Q: What does GGA-PBEsol give for GaVF3 in Pm-3m (+2% biaxial strain parallel to (001))?
A: The magnetic moment per atom is 0.00 μB/atom.

Q: What does r²SCAN+rVV10 give for orthorhombic EuI2 in Pbca (at 300 kelvin)?
A: The 50% quantile of the κL-weighted phonon frequency distribution is 23 cm⁻¹ and the 90% quantile of the κL-weighted phonon frequency distribution is 73 cm⁻¹.

Q: What does r²SCAN+rVV10 give for bilayer CdI2?
A: The work of separation W_sep is 0.193 J m⁻², the shear stiffness is 8.2 GPa/nm and the gap between the layers' outermost nuclei is 3.475 Å.

Task: estimate the r²SCAN result for the (3 1 0) facet of TiHf4C5 in I4/m.
Answer: vacuum work function 4.21 eV

Q: What does HISS give for In incorporated on the Sn sublattice (InSn) in Sn3NiIr2Sc3 in P-62m (16.7% In doping)?
A: The mean density of states in a window of roughly ±0.4 eV centred on EF is 0.263 states/eV per atom.

Task: estimate the r²SCAN+rVV10 shifted to the HSE06 gap result for ULiRbSe3 in Cmcm.
Answer: real part of the refractive index for E ∥ a at 589 nm 2.44, refractive index n along [010] at λ = 589 nm 2.17 and refractive index for 589 nm light polarised parallel to the c-axis 2.46

Task: estimate the r²SCAN result for In4AgF12 in I4/mmm.
Answer: density of states at the Fermi energy 0.075 per eV per atom

Q: What does r²SCAN give for CdGe2SiP4 in Fmm2?
A: The ΔHf is -0.05 eV atom⁻¹.

Q: What does HSE give for W2Sr3O9 in R-3m (cell parameters taken from Ba3W2O9)?
A: The calculated Eg is 3.95 eV.

Task: estimate the HSE06 with spin–orbit coupling result for p-type transport in Ga2CaO4 in Pna21 (remark: The holes are so heavy that they may hop rather than move in bands, which the calculation assumes).
Answer: Seebeck coefficient α for a doping density of 1e+18/cm³ at 900 K 840 μV/K, Seebeck coefficient α for a doping density of 1e+19/cm³ at 900 K 642 μV/K, Seebeck coefficient α for a doping density of 1e+20/cm³ at 900 K 443 μV/K and Seebeck coefficient α for a doping density of 1e+21/cm³ at 900 K 245 μV/K

Task: estimate the r²SCAN result for WBeZn2N4 in Pmn21.
Answer: minimum beryllium–nitrogen bond distance d_min 1.77 Å, minimum tungsten–nitrogen bond distance d_min 1.85 Å and minimum zinc–nitrogen bond distance d_min 2.01 Å

Task: estimate the r²SCAN with HSE06 band edges result for antisite Si on the Mg sublattice (SiMg) in CdMgSi2P4 in I-4 (growth conditions giving the lowest defect formation energy).
Answer: E_form at the VBM (q = +2) -1.09 eV, E_form at the VBM (q = +1) 0.16 eV, E_form at the VBM (q = 0) 1.79 eV, E_form at the VBM (q = -1) 4.29 eV and E_form at the VBM (q = -2) 6.96 eV

Q: What does r²SCAN+rVV10 give for the (1 0 0) facet of MoRb2S4 in Pnma (top layer RbS2, then S, a half-occupied layer of Mo and Rb)?
A: The shift of the outer S atoms toward the vacuum, relative to the slab midplane is -0.03 Å and the shift of the outer Rb atoms toward the vacuum, relative to the slab midplane is 0.01 Å.

Q: What does r²SCAN give for tin-119 Mössbauer spectra of Sn2AgCuLa in I-4m2?
A: The Sn isomer shift relative to CaSnO3 or SnO2 is 1.77 mm/s, the quadrupole splitting ΔEQ of Sn is -0.82 mm/s, the Vzz at the Sn nucleus is 9.86 ×10²¹ V/m² and the tin electric field gradient (EFG) asymmetry parameter is 0.00.

Q: What does HSE06 with spin–orbit coupling give for the AlSb0.625As0.375/InP0.5As0.5 heterojunction, pseudomorphic on GaSb(001)?
A: The barrier height for electrons going from AlSb0.625As0.375 to InP0.5As0.5 is -0.903 eV, the barrier height for holes going from AlSb0.625As0.375 to InP0.5As0.5 is 0.187 eV, the calculated Eg(AlAs0.375Sb0.625) is 1.326 eV and the calculated Eg(InAs0.5P0.5) is 0.610 eV.

Task: estimate the GGA-PBEsol result for Fe6PtPdNi2 in P4mm (-4.5% biaxial strain in the (001) plane).
Answer: mean density of states in a window of roughly ±0.2 eV centred on EF 0.732 states/eV per atom, spin polarization near the Fermi level -39.44 %, maximum spin magnetic moment on a single atom 2.727 Bohr magnetons, E_strain 14.80 meV atom⁻¹ and average in-plane stress (σxx + σyy)/2 (tensile > 0) -5.410 GPa

Q: What does r²SCAN give for TiTa4Nb5 in P4/mmm?
A: The N_3d(EF) of Ti in states/(eV·Ti atom) is 1.26, the N_5d(EF) of Ta in states/(eV·Ta atom) is 1.06 and the N_4d(EF) of Nb in states/(eV·Nb atom) is 1.14.

Task: estimate the HSE result for N incorporated on the O sublattice (NO) in AlGa3O6 in P-1 (atomic position 2i: 0.45, 0.35, 0.94) (remark: further charges may be stable).
Answer: trap level Et − Ev (0/-) 1.77 eV and trap depth Ec − Et (0/-) 2.86 eV

Task: estimate the r²SCAN result for In9Co2La in P6/mmm.
Answer: Vzz at the La nucleus -3.94 ×10²¹ V/m², lanthanum electric field gradient (EFG) asymmetry parameter 0.00, size of the La NMR quadrupolar coupling CQ 19.6 MHz, highest La NQR frequency 4.21 MHz, Vzz at the Co nucleus -0.98 ×10²¹ V/m² and cobalt electric field gradient (EFG) asymmetry parameter 0.00

Task: estimate the r²SCAN+U result for VLiF3 in R3c.
Answer: calculated smallest direct gap 2.69 eV

Task: estimate the r²SCAN result for Y3RhPt2Ga2Sn in Amm2.
Answer: product of resistivity and electron mean free path along the least favourable axis 24.2 ×10⁻¹⁶ Ω m²

Task: estimate the r²SCAN result for Am2Th3O9 in I-4m2.
Answer: E above hull 48 meV atom⁻¹, E_coh 7.22 eV atom⁻¹, mass density 10.22 g/cm^3 and formation enthalpy with spin-orbit coupling -3.818 eV atom⁻¹

Q: What does r²SCAN+rVV10 give for C6H5FN2O4 in Pc (remark: elastically unstable)?
A: The C44 is 11.1 GPa, the C55 is 3.2 GPa, the C66 is -2.1 GPa, the C15 is -4.8 GPa, the C25 is -1.4 GPa and the C35 is -3.5 GPa.

Q: What does HSE06 with spin–orbit coupling give for holes in wurtzite CdS in P63mc?
A: The maximum PF/τ at 300 K with a Seebeck coefficient of at least 100 μV/K in magnitude is 11 ×10¹⁰ W/(m K² s).